| Formula | Space group | Functional | Result |
|---|---|---|---|
| CuZnSn | F-43m | r2SCAN | volume of the conventional unit cell 216.0 Å³; number of atoms in the cell 12; volume per atom 18.00 Å³ |
| Cu2ZnHfS4 | Pmn21 | r2SCAN | cell volume 315.9 Å³; number of formula units Z 2 |
| LiOsCl6 | R-3 | WC | volume of the unit cell (hexagonal axes, 24 atoms) 519.1 Å³ |
| tetragonal BaMn2O6 | P4/mmm | r2SCAN | conventional cell volume (Z = 1) 109.4 Å³ |
| orthorhombic Mn2Rh2S5 | Pbcn | r2SCAN+rVV10 | volume of the unit cell 631.8 Å³; number of formula units Z 4; volume per atom 17.55 Å³ |
| cubic NpTc3C | Pm-3m | r2SCAN | cell volume (Z = 1) 72.25 Å³ |
| trigonal SrCaCu2Sb2 | P-3m1 | PBE | cell volume V 149.6 Å³; number of formula units Z 1 |
| monoclinic SnGe3C4 | Cm | r2SCAN | cell volume V 284.0 Å³; number of formula units Z 2 |
| Mg2Pd5Au5 | C2/m | r2SCAN | conventional cell volume (Z = 2) 387.4 Å³ |
| monoclinic Zn2P2S6 (zinc phosphorus trisulfide) | C2/m | r2SCAN+rVV10 | unit-cell volume (Z = 2) 395.8 Å³ |
| monoclinic CaMg5AlGa | C2/c | r2SCAN | unit cell volume (Z = 4) 750.4 Å³ |
| rhombohedral Au5In | R32 | r2SCAN | cell volume (hexagonal axes) 325.4 Å³; number of atoms in the cell 18; volume per atom 18.08 Å³ |
| double perovskite Sr2CaWO6 | P21/c | PBE0 | unit cell volume 276.6 Å³; number of formula units Z 2; volume per atom 13.83 Å³ |
| trigonal Ta3Cr8Al | P3m1 | r2SCAN | conventional cell volume 160.7 Å³; number of formula units Z 1 |
| monoclinic KAsSe2 | Cc | RPBE | volume of the conventional unit cell 1231 Å³; number of atoms in the cell 32 |
| SnN2 | Pa-3 | r2SCAN | volume of the conventional unit cell (12 atoms) 131.6 Å³ |